First-principles data

1. Ag3Pd (Pm-3m): PET-OMat-S (machine-learned potential) conventional cell volume 68.40 Å³, number of formula units Z 1